Nb1 Ni1 P2 (space group P-3m1) by r2SCAN+rVV10 -> unit cell volume 55.84 Å³, number of atoms in the cell 4
F2 K3 N4 Rb1 (space group Cm) by HSE06 -> unit cell volume 394.3 Å³, number of formula units Z 2
Bi1 Zr5 (space group Cmmm) by PBEsol -> unit cell volume (12 atoms) 268.8 Å³
Hf1 Ru1 W1 (space group Pmma) by r2SCAN -> unit cell volume (12 atoms) 198.2 Å³